scheelite-type F4SrZn
functional: r2SCAN
frequency ω of the strongest infrared-active mode: 426 cm^-1
IR intensity of the most intense mode: 413 km/mol
total integrated IR intensity: 1231 km/mol
frequency of the highest polar LO mode: 505 cm^-1

CaMgGe (Pnma), B on Ge's site, in the growth that favours it most
functional: r2SCAN with HSE06 band edges
formation energy for EF in the middle of the band gap: 1.60 eV